Calculated properties

Li4Na2HgPb (P4/mmm); r²SCAN; volume of the unit cell 165.7 Å³; number of formula units Z 1
hexagonal GaLiI₃ (P6₃/mcm, no. 193); r2SCAN+rVV10; conventional cell volume 700.4 Å³; number of atoms in the cell 20; volume per atom 35.02 Å³
tetragonal SnTi₂PbO₆ (P4/mmm, no. 123); PBEsol; volume of the unit cell 119.3 Å³; number of atoms in the cell 10
pyrite-type PtP2 (Pa-3); r²SCAN; unit cell volume (12 atoms) 187.7 Å³; volume per atom 15.64 Å³